We ran DFT-r2SCAN on SrCaAg3 in Cmcm and found that its D(E) averaged from about 0.2 eV below to about 0.2 eV above EF is 0.453 states/eV per atom.

When Mg7Pd2Ga2 in C2/m is calculated with DFT-r2SCAN, the ρλ along the worst axis is 19.1 ×10⁻¹⁶ Ω m².

We ran AM05 on WTa2VC3 in R3m (remark: doubtful: it includes the strain energy of another functional's geometry) and found that its enthalpy of formation is -0.44 eV per atom.

We ran DFT-HSE06 on Bi2AsS in R-3m and found that its enthalpy of formation is 0.00 eV per atom.

We ran r2SCAN+rVV10 on Sr8PtN4 in R-3m and found that its enthalpy of formation is -0.73 eV per atom.

We ran DFT-r2SCAN on Y(SeO4)F in C2/m and found that its u_rms(O) along a at 298 K is 0.113 Å, its u_rms(O) along b at 298 K is 0.147 Å, its rms thermal displacement of O atoms parallel to c at 298 K is 0.103 Å, its u_rms(F) along a at 298 K is 0.088 Å, its u_rms(F) along b at 298 K is 0.201 Å and its rms thermal displacement of F atoms parallel to c at 298 K is 0.090 Å.

We ran DFT-r2SCAN on Na3Ce3TiS8 in R-3m and found that its enthalpy of formation is -1.94 eV per atom.

When BaPbGeO4 in P212121 is calculated with DFT-r2SCAN, the E(VB) − E(VB−1) is 0.00 eV.